Calculated properties

BaYSe2F in P4/mmm, holes by r²SCAN + SOC => maximum S²σ/τ at 300 K for abs(S) ≥ 100 μV/K 4.1 ×10¹⁰ W/(m K² s)